Simulation summary

[r²SCAN] KBa₅Bi₆O₁₈ (space group P3): least plasma energy over polarisations = 1.50 eV, ratio of the second-greatest to the greatest of the three principal plasma energies = 0.87, share of sunlight that a flat surface absorbs = 70 %, transmittance of daylight through a film 200 nm thick = 16 %, plasmonic quality −ε1/ε2 at 555 nm = 0.00, reflectance at 555 nm = 8 %
[r²SCAN] Sc₅Ti₃N₈ (space group R3̄m): least plasma energy over polarisations = 5.11 eV, ratio of the second-greatest to the greatest of the three principal plasma energies = 1, share of sunlight that a flat surface absorbs = 50 %, transmittance of daylight through a film 10 nm thick = 73 %, plasmonic quality −ε1/ε2 at 633 nm = 0.00, reflectance at 633 nm = 8 %
[GGA-PBEsol] La₂InSb₄ (space group P4̄m2), wavelength: 555, thickness: 200: least plasma energy over polarisations = 1.72 eV, ratio of the second-greatest to the greatest of the three principal plasma energies = 1, reflectance at 555 nm = 52 %, plasmonic quality −ε1/ε2 at 555 nm = 0.00, lightness L* = 77.3, redness a* = -3
[r²SCAN] antiperovskite Fe3RhN (space group Pm-3m), wavelength: 5000, thickness: 10: least plasma energy over polarisations = 3.29 eV, ratio of the second-greatest to the greatest of the three principal plasma energies = 1, reflectance at 5000 nm = 86 %, plasmonic quality −ε1/ε2 at 5000 nm = 0.67, lightness L* = 76, redness a* = -2
[r²SCAN] CaLa₄O₆ (space group C2/m): least plasma energy over polarisations = 0.17 eV, ratio of the second-greatest to the greatest of the three principal plasma energies = 0.92, share of sunlight that a flat surface absorbs = 61 %, transmittance of daylight through a film 10 nm thick = 84 %, plasmonic quality −ε1/ε2 at 633 nm = 0.36, reflectance at 633 nm = 34 %
[r2SCAN+rVV10] Na₆Zn₅Mo₁₁N₂₂ (space group P3m1): least plasma energy over polarisations = 0.01 eV, ratio of the second-greatest to the greatest of the three principal plasma energies = 1, share of sunlight that a flat surface absorbs = 67 %, transmittance of daylight through a film 10 nm thick = 48 %, plasmonic quality −ε1/ε2 at 633 nm = 0.00, reflectance at 633 nm = 31 %
[GGA-PBEsol] Nd₂IrAg (space group P2₁/m), wavelength: 350, thickness: 10: least plasma energy over polarisations = 3.43 eV, ratio of the second-greatest to the greatest of the three principal plasma energies = 0.94, reflectance at 350 nm = 51 %, plasmonic quality −ε1/ε2 at 350 nm = 0.245, lightness L* = 77, redness a* = -1